Simulation summary

formula & space group & theory & imaginary part of the interband dielectric function at 0.5 eV & imaginary part of the interband dielectric function at 0.75 eV & imaginary part of the interband dielectric function at 1 eV & imaginary part of the interband dielectric function at 1.25 eV & imaginary part of the interband dielectric function at 1.5 eV & imaginary part of the interband dielectric function at 2 eV \\
\hline
orthorhombic Sn$_{2}$GaRh$_{5}$ & Pbam & r²SCAN & 62 & 44 & 40 & 38 & 35 & 26 \\